Simulation summary

compound & space group & system & theory & result \\
\hline
AlSe & - & sheet & r2SCAN meta-GGA & softest optical mode frequency at q = 0 (negative if unstable) 63.74 cm^-1 \\
trigonal In4NAs2P & P3m1, no. 156 & - & DFT (PBEsol) & softest optical mode frequency at q = 0 (negative if unstable) 31.91 cm^-1 \\
MgHgTe2 & Pmn21 & - & DFT-LDA & softest optical mode frequency at q = 0 (negative if unstable) 21.23 cm^-1 \\
orthorhombic K2PtS2 & Cmc2_1, no. 36 & external pressure of 1 GPa & DFT (PBEsol) & softest optical mode frequency at q = 0 (negative if unstable) 22.40 cm^-1; average ε∞ 5.470; orientationally averaged refractive index in the long-wavelength limit 2.339 \\